According to r2SCAN, BaPbVO4 (space group Cmcm) has a volume of the unit cell (28 atoms) of 399.0 Å³. At the PET-OMat-S (machine-learned potential) level, Hg3Zn5S8 (space group P3m1) shows a volume of the unit cell (16 atoms) of 361.1 Å³. At the r²SCAN+D3(BJ) level, AuPTe2 (space group Pm) shows a volume of the unit cell of 113.9 Å³ and a number of formula units Z of 1. According to r²SCAN+U+rVV10, AgFeO(SeO3) (space group P21/c) has a volume of the unit cell of 345.5 Å³, a number of atoms in the cell of 28 and a volume per atom of 12.34 Å³. According to PET-MAD-S 1.6 (machine-learned potential), InGa2NSb2 (space group Cm) has a volume of the unit cell of 279.0 Å³ and a number of formula units Z of 2. According to SevenNet-l3i5 (machine-learned potential), TiNbAlC (space group P-6m2) has a volume of the unit cell of 114.9 Å³, a number of atoms in the cell of 8 and a volume per atom of 14.36 Å³. At the LDA level, Cu2Sn3 (space group P63/mmc) shows a volume of the unit cell (10 atoms) of 197.7 Å³ and a volume per atom of 19.77 Å³. At the PBE level, KAs4O6Cl (space group P6/mmm) shows a volume of the unit cell of 226.8 Å³, a number of atoms in the cell of 12 and a volume per atom of 18.90 Å³. At the HSE06 level, MgWRh2 (space group P4/mmm) shows a volume of the unit cell (Z = 1) of 58.37 Å³. According to PET-OMAD-S (machine-learned potential), Hf2CAs (space group R-3m) has a volume of the unit cell (hexagonal axes, Z = 3) of 185.9 Å³. According to MACE-MPA-0 (machine-learned potential), RuAlO4 (space group P21/c) has a volume of the unit cell (Z = 2) of 121.1 Å³. According to PBEsol, LaBiAl2O6 (space group Fm-3m) has a volume of the unit cell (Z = 4) of 426.2 Å³. According to PBEsol, MgPb2S2Se (space group P-3m1) has a volume of the unit cell (6 atoms) of 142.8 Å³. At the r2SCAN level, Mg3Lu2ScN3O3 (space group C2/m) shows a volume of the unit cell (24 atoms) of 274.4 Å³ and a volume per atom of 11.43 Å³. At the rev-vdW-DF2 level, CdSiSe2 (space group P-6m2) shows a volume of the unit cell (8 atoms) of 210.5 Å³. According to r2SCAN, LuCoGa5 (space group P4/mmm) has a volume of the unit cell (Z = 1) of 114.5 Å³. According to r2SCAN, Rb2Mg2W3O12 (space group P213) has a volume of the unit cell (Z = 4) of 1270 Å³. At the PET-OMat-S (machine-learned potential) level, Cs2Rb2Ag2PAs (space group Pm) shows a volume of the unit cell of 286.1 Å³, a number of atoms in the cell of 8 and a volume per atom of 35.77 Å³. At the PBE+D3 level, Tl2TeI6 (space group P21/c) shows a volume of the unit cell (18 atoms) of 716.0 Å³. At the r2SCAN level, CaHgBi (space group P63mc) shows a volume of the unit cell of 183.6 Å³ and a number of formula units Z of 2. At the r2SCAN level, potassium thiocyanate (KSCN) (space group Cm) shows a volume of the unit cell (8 atoms) of 197.5 Å³. At the r²SCAN+SOC level, LaZnRhGe2 (space group I-4m2) shows a volume of the unit cell (Z = 2) of 189.5 Å³ and a volume per atom of 18.95 Å³. At the r2SCAN level, MgCuAs (space group P4/nmm) shows a volume of the unit cell of 98.34 Å³ and a number of atoms in the cell of 6. According to r2SCAN, BaSc2(SeO3)4 (space group P-1) has a volume of the unit cell (19 atoms) of 301.3 Å³. At the r2SCAN level, Sr2BiSnO6 (space group P21/c) shows a volume of the unit cell of 289.0 Å³, a number of formula units Z of 2 and a volume per atom of 14.45 Å³. At the PET-OMat-S (machine-learned potential) level, white tin (tin) shows a volume of the unit cell of 113.8 Å³, a number of atoms in the cell of 4 and a volume per atom of 28.46 Å³. At the HSE06 level, Rb4ZnP2 (space group R-3m) shows a volume of the unit cell (hexagonal axes, 21 atoms) of 817.3 Å³. According to LDA, MnP-type NiSi (space group Pnma) has a volume of the unit cell of 92.18 Å³ and a number of atoms in the cell of 8. At the EAM (force field) level, FeCo9 (space group Amm2) shows a volume of the unit cell of 223.0 Å³, a number of atoms in the cell of 20 and a volume per atom of 11.15 Å³. At the PBEsol level, HfGeSi4N8 (space group Pm) shows a volume of the unit cell of 164.6 Å³, a number of formula units Z of 1 and a volume per atom of 11.75 Å³. According to r2SCAN, orthorhombic Ca3AsN has a volume of the unit cell (20 atoms) of 426.6 Å³ and a volume per atom of 21.33 Å³. According to r²SCAN+D3, Cs2ZnGe3Te8 (space group P212121) has a volume of the unit cell (Z = 4) of 2039 Å³ and a volume per atom of 36.41 Å³.